Crystal; Method; Unit cell volume (4 atoms) [Å³]
L12 GaPt3; PBE+rVV10L; 60.58